Simulation summary

- Ga3Zr4Ge [Pmm2, no. 25]: DFT (PBEsol) product λ⟨ω²⟩ of EPC constant and mean square phonon frequency 106 meV², Allen–Dynes logarithmic average frequency 17.8 meV